| compound | symmetry | case | functional | work function [eV] |
|---|---|---|---|---|
| Y2Rh2CuSi3 | Amm2 | (011) surface, ending in half a plane of Y over Y, Rh, Si and Si | r2SCAN meta-GGA | 2.59 |